Q: What does DFT (r2SCAN) give for AlNbO4 (aluminum niobate) (P-421m, No. 113)?
A: The average volume per atom is 10.3 Å³/atom.

Q: What does DFT (r2SCAN) give for Sc3Zr2Fe2 (C2/m, No. 12)?
A: The average volume per atom is 20.1 Å³/atom.

Task: estimate the DFT (PBEsol) result for O3-sodium cobalt oxide (+0.5% uniaxial strain along [1-100]).
Answer: average volume per atom 9.3 Å³/atom

Q: What does PET-OMat-S (machine-learned potential) give for GeSi5 (I-4m2, No. 119)?
A: The average volume per atom is 20.9 Å³/atom.